Task: estimate the r²SCAN+rVV10 result for CaLa2Se4(100) surface (I-42d, No. 122) (terminated by a half layer of Se over 2 Ca, from the bulk band edges).
Answer: surface ionization energy 4.9 eV

Task: estimate the r²SCAN with HSE06 band edges result for a B-on-O substitution (BO) in Dy2O3 (Ia-3, No. 206) (remark: further charges may be stable; 4f levels left out).
Answer: ε(3+/2+) − E_v 3.46 eV, E_c − ε(3+/2+) 2.03 eV, ε(2+/0) − E_v 4.07 eV, E_c − ε(2+/0) 1.41 eV, ε(0/-) − E_v 4.37 eV and E_c − ε(0/-) 1.12 eV